First-principles data

- MgCdZn₂Te₄ [I4̄2m, tetragonal]: r2SCAN+rVV10 formation enthalpy -0.64 eV atom⁻¹
- CrPt12 [Im-3]: PBEsol+DMFT (remark: not the ground state) max. long-lived d moment (PM state) 1.759 μB, maximum equal-time d-shell moment 2.600 μB, quasiparticle mass enhancement 1.422
- Ba₂Ag₄Zn₃Al [P4̄m2, tetragonal]: r2SCAN volume 23.3 Å^3/atom
- Ti₁₃S₂₄ [P1̄, triclinic]: r2SCAN elastic stiffness C24 20.3 GPa, elastic stiffness C25 -3.1 GPa, elastic stiffness C26 -20.8 GPa, elastic stiffness C34 17.6 GPa, elastic stiffness C35 25.5 GPa, elastic stiffness C36 2.2 GPa
- V4FeRh4 [I4/mmm]: r2SCAN B0 224 GPa
- Al₂TaNbO₈ [Imm2, orthorhombic]: MN15-L hole conductivity effective mass (directional harmonic mean) 1.712 mₑ
- Nb₃Co₂NiSi₃ [P3m1, trigonal], ε_[0001] = -1%, uniaxial: PBEsol volume 14.8 Å^3/atom
- ordered Mg₀.₅Zn₀.₅O [C2/c, monoclinic]: PBEsol frequency of the lowest Γ-point optical mode (negative values denote imaginary frequencies) -122.6 cm^-1
- SrPbU2O8 [R-3m]: r2SCAN energy above the convex hull 9 meV/atom, cohesive energy (E_coh) 6.24 eV atom⁻¹, crystal density 8.95 g/cm3, formation energy with SOC -3.056 eV atom⁻¹
- Zn₂CdTe₃ [Cmc2₁, orthorhombic], V_Zn⁰ defect, 36-site supercell: PBEsol calculated largest spacing between adjacent energy levels near the Fermi level 1.060 eV, calculated electronic gap between occupied and empty levels 0.000 eV
- Tl3InO6 [R-3]: r2SCAN average net Bader charge per Tl atom 1.61 e, average net Bader charge per In atom 1.96 e, average net Bader charge per O atom -1.13 e
- Ti₄CuAl₃ [P4/mmm, tetragonal]: r2SCAN resistivity ρ at 300 K 24.5 μΩ·cm